| formula | space group | system | experimental value | method | remark | result |
|---|---|---|---|---|---|---|
| Lu$_{4}$PdGa$_{12}$ | Im-3m | - | - | DFT-r2SCAN | - | phonon energy below which half of the resistivity at 77 K lies 11 meV |
| β-BeO | - | +2% biaxial strain in the (110) plane, other dimensions held | unstrained BeO (P63mc): band gap = 10.5 eV | CAM-B3LYP | - | calculated smallest direct gap 12.18 eV |
| Ba$_{2}$Zn$_{4}$Ge$_{3}$Si | P-4m2 | - | - | DFT-r2SCAN | - | elastic constant (C11) 100 GPa; elastic constant (C12) 39.4 GPa; elastic constant (C13) 43.8 GPa; elastic constant (C33) 103 GPa; elastic constant (C44) 50.9 GPa; elastic constant (C66) 40.7 GPa |
| Bi$_{2}$RuO$_{5}$ | P2$_{1}$/c | - | - | DFT-r2SCAN | - | hole mass (along a) 0.30 m_e; hole mass (along b) 23 m_e; hole mass (normal to the ab plane) 44 m_e |
| Y$_{2}$ZnGa$_{3}$ | Imm2 | - | - | DFT-r2SCAN | - | volume 20 Å³/atom |
| C$_{16}$H$_{10}$Br$_{2}$F$_{4}$N$_{6}$O$_{2}$ | P-1 | - | - | r2SCAN+rVV10 | - | electron density of states mass 3.4 m_e; effective density of conduction states at 300 K 1.6e+20 per cm³; distance to the next conduction band 0.15 eV; hole mass 4.6 m_e; hole density of states mass 7.2 m_e; effective density of valence states at 300 K 4.8e+20 per cm³ |
| BeZn$_{4}$S$_{4}$Se | R3m | - | - | DFT-PBEsol | - | static dielectric constant 9 |
| Y4PSe2 | R-3m | - | - | r2SCAN+rVV10 | - | nearest neighbours (Y–P) 2.76 Å; nearest neighbours (Y–Se) 2.90 Å |
| Li$_{2}$Fe$_{2}$NpO$_{6}$ | C2/m | - | - | r2SCAN+U | - | formation energy -2.2 eV/atom |
| monoclinic ZrO$_{2}$ | - | copper substitutional on zirconium (Cu$_{Zr}$), in the growth that favours it most | - | r2SCAN with HSE06 band edges | - | formation energy with Fermi level at valence band top (charge +2) 1.97 eV; formation energy with Fermi level at valence band top (charge +1) 2.70 eV; formation energy with Fermi level at valence band top (charge -1) 4.62 eV; formation energy with Fermi level at valence band top (charge -2) 6.51 eV |
| Bi$_{3}$Se$_{4}$(0001) grown on XeF$_{2}$(110) | - | - | - | r2SCAN+rVV10 | - | shortest distance across 3.46 Å; interface dipole 0.09 eV |
| AmOCl (100) surface | P4/nmm | 3.9 Å film | - | DFT-PBEsol | doubtful | work function 4.7 eV |